Calculated properties

Crystal, Space group, Functional, Photodiode quantum efficiency (QE) at 355 nm [%]
wurtzite cadmium sulfide, P6₃mc, "a photodiode's simulation (drift-diffusion, with HSE06's gap and AMSET on r2SCAN's bands)", 100